DFT results

Formula, Space group, Functional, Result
zircon-type HfSiO₄, -, r2SCAN meta-GGA, frequency of the highest phonon mode 1119 1/cm; frequency of the uppermost LO branch as q → 0 1110 1/cm; first moment of the normalized phonon density of states 474 1/cm; ΘD from the first moment of the phonon DOS 909 K; largest phonon band gap 195 1/cm; ZPE 88.2 meV/atom
Cs1 F7 W1, Pa-3, r2SCAN meta-GGA, frequency of the highest phonon mode 698 1/cm; first moment of the normalized phonon density of states 293 1/cm; ΘD from the first moment of the phonon DOS 561 K; largest phonon band gap 170 1/cm; ZPE 54.4 meV/atom; heat capacity per unit mass at constant volume and 298 K 0.403 J g⁻¹ K⁻¹